Computed values

| Formula | Space group | Theory | Result |
|---|---|---|---|
| CuC2NH2I | P-1, #2 | rVV10 | volume of the conventional unit cell 211.1 Å³; number of atoms in the cell 14 |
| ReSnS2Te2 | Imm2 | PBEsol | cell volume V (Z = 4) 654.0 Å³; volume per atom 27.25 Å³ |
| Cu5La2Ni4Pd | Cmmm, #65 | r2SCAN | volume of the conventional unit cell 360.7 Å³; number of atoms in the cell 24; volume per atom 15.03 Å³ |
| ordered Ti6InSn0.5Si0.5 | P-6m2, #187 | r2SCAN | unit cell volume 276.9 Å³; number of atoms in the cell 16 |
| ordered Sc0.5Ga0.25Al0.25N | P4/mmm, #123 | PBEsol | volume of the conventional unit cell (8 atoms) 81.64 Å³ |
| S5TaTeZr2 | Cm, #8 | HSE06+D3(BJ) | cell volume 386.5 Å³; number of atoms in the cell 18 |
| AlH6MgRb | P3m1, #156 | r2SCANh | unit cell volume (Z = 1) 157.9 Å³ |
| Ti2Co3Si | P63/mmc | MACE-MPA-0 (machine-learned potential) | unit cell volume (Z = 2) 147.2 Å³ |
| Pt5Sn | Cmmm, #65 | PBEsol | volume of the conventional unit cell (12 atoms) 188.5 Å³ |
| Mn2STe | R-3m, #166 | PBEsol | conventional cell volume (hexagonal axes) 216.0 Å³; number of formula units Z 3 |
| CrPbPt6 | P4/mmm, #123 | MACE-MPA-0 (machine-learned potential) | cell volume 130.9 Å³; number of formula units Z 1; volume per atom 16.36 Å³ |
| AsISe | P2_1/c, #14 | r2SCAN+D4 | unit cell volume 370.4 Å³; number of atoms in the cell 12 |